Calculated properties

1. orthorhombic Ti₂NbAl (#63): DFT (r2SCAN) formation energy -0.30 eV per atom
2. Pb7Bi4Se13 (C2/m): DFT-LDA formation energy -0.44 eV per atom
3. monoclinic CsRb₅C₂O₆F₂ (#6): HISS+SOC mean electron effective mass 0.58 electron masses
4. monoclinic SnGe₂O₆ (#15): DFT (r2SCAN) formation energy -1.76 eV per atom
5. CdSe2O5 (C2/c), electrons: r2SCAN+SOC highest power factor over relaxation time (300 K) 6.6 ×10¹⁰ W/(m K² s), highest power factor over relaxation time (600 K) 14 ×10¹⁰ W/(m K² s), highest power factor over relaxation time (900 K) 17 ×10¹⁰ W/(m K² s)
6. Bi2Cu3O8 (P21/c): DFT (r2SCAN) elastic constant (C44) 25.9 GPa, elastic constant (C55) 57.9 GPa, elastic constant (C66) 44.3 GPa, elastic constant (C15) 17.2 GPa, elastic constant (C25) -4.9 GPa, elastic constant (C35) -10.9 GPa
7. double perovskite barium indium niobate, In/Nb site exchange, charge: 0: DFT (r2SCAN) energy to exchange two nearby atoms 0.95 eV
8. rhombohedral Ba₂Ti₇O₁₆ (#148): DFT (r2SCAN) field gradient Vzz (Ba) -14.3 ×10²¹ V/m², field gradient's asymmetry (Ba) 0.00, quadrupole coupling size (Ba) 81.5 MHz, highest NQR line (Ba) 40.7 MHz
9. BaP3 (C2/m): r2SCAN+rVV10 electron mass (along b) 0.28 m_e, electron mass (at 5° from c) 0.53 m_e, electron mass (at 5° from the normal to the bc plane) 1.1 m_e
10. orthorhombic Ba₂SrPbS₄ (#74): hybrid DFT (HSE06) calculated least direct gap 3.20 eV, calculated band gap with spin-orbit coupling 2.83 eV, calculated least direct gap with spin-orbit coupling 2.83 eV
11. monoclinic AgCdInSe₃ (#8), In-site vacancy, in the growth that favours it most: r2SCAN+rVV10 with HSE06 band edges (remark: further charges may be stable) formation energy with Fermi level at valence band top (charge +3) 3.06 eV, formation energy with Fermi level at valence band top (charge +2) 2.51 eV, formation energy with Fermi level at valence band top (charge +1) 2.22 eV, formation energy with Fermi level at valence band top (charge -1) 2.53 eV, formation energy with Fermi level at valence band top (charge -2) 2.99 eV, formation energy with Fermi level at valence band top (charge -3) 4.02 eV
12. tetragonal RhPt (#129): PBEsol+DMFT largest lasting moment of a d shell in the paramagnet 0.177 μB, largest instantaneous moment of a d shell 1.305 μB, mass enhancement of the quasiparticles 1.161